Q: What does HSE06 + spin-orbit coupling give for PdZrSi (#62)?
A: The undoped Seebeck coefficient (300 K) is -9 μV/K, the undoped Seebeck coefficient (600 K) is -9 μV/K and the undoped Seebeck coefficient (900 K) is -12 μV/K.

Q: What does r²SCAN + spin-orbit coupling give for AlAgTeSe (#9)?
A: The undoped Seebeck coefficient (best conducting, 900 K) is -683 μV/K, the undoped Seebeck coefficient (second, 900 K) is -722 μV/K and the undoped Seebeck coefficient (third, 900 K) is -748 μV/K.

Q: What does HSE06 + spin-orbit coupling give for alpha-molybdenum disilicide (#139)?
A: The undoped Seebeck coefficient (300 K) is 2 μV/K, the undoped Seebeck coefficient (600 K) is 4 μV/K and the undoped Seebeck coefficient (900 K) is 5 μV/K.

Task: estimate the r²SCAN + spin-orbit coupling result for CuSmBaS3 (#63).
Answer: undoped Seebeck coefficient (900 K) -453 μV/K

Q: What does r²SCAN + spin-orbit coupling give for ordered CuGa0.5Al0.5S2 (#121)?
A: The undoped Seebeck coefficient (a, 900 K) is -491 μV/K and the undoped Seebeck coefficient (c, 900 K) is -445 μV/K.

Task: estimate the r²SCAN + spin-orbit coupling result for In2GeSe4 (#12) (remark: The undoped crystal's own electrons and holes change the coefficient by 10 μV/K or more up to 10¹⁹ per cm³ at 600 K and up to 10²⁰ at 900 K, and the second set's often at heavier doping and lower temperature too. Those values, of which some even have their sign reversed, hang on the gap, and on giving electrons and holes the same relaxation time. r2SCAN usually makes a gap too narrow. HSE06 gives these bands a gap of 0.56 eV).
Answer: undoped Seebeck coefficient (best conducting, 300 K) -144 μV/K, undoped Seebeck coefficient (best conducting, 600 K) -43 μV/K, undoped Seebeck coefficient (best conducting, 900 K) -16 μV/K, undoped Seebeck coefficient (second, 300 K) 100 μV/K, undoped Seebeck coefficient (second, 600 K) 43 μV/K and undoped Seebeck coefficient (second, 900 K) 28 μV/K

Task: estimate the r²SCAN + spin-orbit coupling result for GaAgSeS (#9).
Answer: undoped Seebeck coefficient (best conducting, 600 K) -589 μV/K, undoped Seebeck coefficient (best conducting, 900 K) -474 μV/K, undoped Seebeck coefficient (second, 600 K) -868 μV/K, undoped Seebeck coefficient (second, 900 K) -562 μV/K, undoped Seebeck coefficient (third, 600 K) -777 μV/K and undoped Seebeck coefficient (third, 900 K) -524 μV/K

Task: estimate the r²SCAN + spin-orbit coupling result for Tl4GeS4 (#9).
Answer: undoped Seebeck coefficient (900 K) -352 μV/K

Q: What does r²SCAN + spin-orbit coupling give for SnCdAsP (#24) (remark: The undoped crystal's own electrons and holes change the coefficient by 10 μV/K or more up to 10¹⁸ per cm³ at 600 K and up to 10¹⁹ at 900 K, and the second set's often at heavier doping and lower temperature too. Those values, of which some even have their sign reversed, hang on the gap, and on giving electrons and holes the same relaxation time. r2SCAN usually makes a gap too narrow. HSE06 gives these bands a gap of 0.75 eV)?
A: The undoped Seebeck coefficient (c, 300 K) is -490 μV/K, the undoped Seebeck coefficient (c, 600 K) is -247 μV/K and the undoped Seebeck coefficient (c, 900 K) is -156 μV/K.

Task: estimate the r²SCAN + spin-orbit coupling result for half-Heusler RhThSb (remark: The undoped crystal's own electrons and holes change the coefficient by 10 μV/K or more up to 10¹⁹ per cm³ at 900 K, and the second set's often at heavier doping and lower temperature too. Those values hang on the gap, and on giving electrons and holes the same relaxation time. HSE06 gives these bands a gap of 1.15 eV).
Answer: undoped Seebeck coefficient (600 K) -100 μV/K and undoped Seebeck coefficient (900 K) -76 μV/K

Q: What does r²SCAN + spin-orbit coupling give for minium (red lead)?
A: The undoped Seebeck coefficient (900 K) is -572 μV/K.

Q: What does r²SCAN + spin-orbit coupling give for Pd3TlO4 (#225) (remark: The undoped crystal's own electrons and holes change the coefficient by 10 μV/K or more up to 10¹⁸ per cm³ at 900 K, and the second set's often at heavier doping and lower temperature too. Those values hang on the gap, and on giving electrons and holes the same relaxation time. r2SCAN usually makes a gap too narrow. HSE06 gives these bands a gap of 1.96 eV)?
A: The undoped Seebeck coefficient (900 K) is -55 μV/K.

Task: estimate the HSE06 + spin-orbit coupling result for In4GeSb2Te (#121).
Answer: undoped Seebeck coefficient (a, 300 K) -320 μV/K, undoped Seebeck coefficient (a, 600 K) -166 μV/K, undoped Seebeck coefficient (a, 900 K) -123 μV/K, undoped Seebeck coefficient (c, 300 K) -312 μV/K, undoped Seebeck coefficient (c, 600 K) -161 μV/K and undoped Seebeck coefficient (c, 900 K) -116 μV/K

Q: What does r²SCAN + spin-orbit coupling give for niobium(III) oxide (Nb2O3) (#15) (remark: The undoped crystal's own electrons and holes change the coefficient by 10 μV/K or more up to 10²¹ per cm³ at 300 K, up to 10²¹ at 600 K and up to 10²¹ at 900 K, and the second set's often at heavier doping and lower temperature too. Those values, of which some even have their sign reversed, hang on the overlap, and on giving electrons and holes the same relaxation time. r2SCAN can close a real gap. HSE06 gives these bands no gap)?
A: The undoped Seebeck coefficient (300 K) is 2 μV/K, the undoped Seebeck coefficient (600 K) is 0 μV/K and the undoped Seebeck coefficient (900 K) is -1 μV/K.

Task: estimate the HSE06 + spin-orbit coupling result for TaCu2RbTe4 (#40).
Answer: undoped Seebeck coefficient (a, 900 K) 680 μV/K, undoped Seebeck coefficient (b, 900 K) 472 μV/K and undoped Seebeck coefficient (c, 900 K) 239 μV/K

Task: estimate the HSE06 + spin-orbit coupling result for TaSnO3 (#5).
Answer: undoped Seebeck coefficient (best conducting, 300 K) -33 μV/K, undoped Seebeck coefficient (best conducting, 600 K) -47 μV/K, undoped Seebeck coefficient (best conducting, 900 K) -65 μV/K, undoped Seebeck coefficient (second, 300 K) -71 μV/K, undoped Seebeck coefficient (second, 600 K) -108 μV/K and undoped Seebeck coefficient (second, 900 K) -105 μV/K

Q: What does HSE06 + spin-orbit coupling give for lead selenide (PbSe) (#186)?
A: The undoped Seebeck coefficient (a, 300 K) is 75 μV/K, the undoped Seebeck coefficient (a, 600 K) is -13 μV/K, the undoped Seebeck coefficient (a, 900 K) is -43 μV/K, the undoped Seebeck coefficient (c, 300 K) is 37 μV/K, the undoped Seebeck coefficient (c, 600 K) is -24 μV/K and the undoped Seebeck coefficient (c, 900 K) is -30 μV/K.

Task: estimate the r²SCAN + spin-orbit coupling result for In2Te2Se (#109).
Answer: undoped Seebeck coefficient (900 K) 69 μV/K

Q: What does r²SCAN + spin-orbit coupling give for cadmium oxide (CdO) (#186) (remark: The undoped crystal's own electrons and holes change the coefficient by 10 μV/K or more up to 10¹⁹ per cm³ at 300 K, up to 10²⁰ at 600 K and up to 10²⁰ at 900 K, and the second set's often at heavier doping and lower temperature too. Those values, of which some even have their sign reversed, hang on the gap, and on giving electrons and holes the same relaxation time. r2SCAN usually makes a gap too narrow)?
A: The undoped Seebeck coefficient (a, 300 K) is -134 μV/K, the undoped Seebeck coefficient (a, 600 K) is -100 μV/K, the undoped Seebeck coefficient (a, 900 K) is -90 μV/K, the undoped Seebeck coefficient (c, 300 K) is -144 μV/K, the undoped Seebeck coefficient (c, 600 K) is -113 μV/K and the undoped Seebeck coefficient (c, 900 K) is -102 μV/K.

Task: estimate the HSE06 + spin-orbit coupling result for HgBeSe2 (I-42d).
Answer: undoped Seebeck coefficient (900 K) -625 μV/K

Task: estimate the HSE06 + spin-orbit coupling result for BaYCuTe2S (Cmcm).
Answer: undoped Seebeck coefficient (600 K) -170 μV/K and undoped Seebeck coefficient (900 K) -129 μV/K

Q: What does r²SCAN + spin-orbit coupling give for Al2Sr3P4 (#15)?
A: The undoped Seebeck coefficient (900 K) is 126 μV/K.

Task: estimate the r²SCAN + spin-orbit coupling result for PdHg2Tl2Cl8 (#12) (remark: The holes are so heavy that they may hop rather than move in bands, which the calculation assumes).
Answer: undoped Seebeck coefficient (900 K) -763 μV/K

Task: estimate the r²SCAN + spin-orbit coupling result for AgBa2Si3 (#70) (remark: The undoped crystal's own electrons and holes change the coefficient by 10 μV/K or more up to 10¹⁹ per cm³ at 300 K, up to 10²⁰ at 600 K and up to 10²¹ at 900 K, and the second set's often at heavier doping and lower temperature too. Those values, of which some even have their sign reversed, hang on the gap, and on giving electrons and holes the same relaxation time. r2SCAN usually makes a gap too narrow).
Answer: undoped Seebeck coefficient (a, 600 K) -105 μV/K, undoped Seebeck coefficient (a, 900 K) -118 μV/K, undoped Seebeck coefficient (b, 300 K) -87 μV/K, undoped Seebeck coefficient (b, 600 K) -74 μV/K and undoped Seebeck coefficient (b, 900 K) -76 μV/K